Simulation summary

Q: What does HSE06 hybrid DFT give for trigonal AcFeIO6 (#149)?
A: The calculated minimum direct energy gap is 1.47 eV and the bandgap calculated with spin–orbit coupling (SOC) is 1.13 eV.

Task: estimate the HSE06 hybrid DFT result for the (11-20) facet of trigonal CoCuIn3 (#156) (6.6 Å thick layer).
Answer: calculated E_g 0.0 eV